Q: What does DFT-LDA give for HfCrSi (Pnma)?
A: The bulk modulus K is 199 GPa.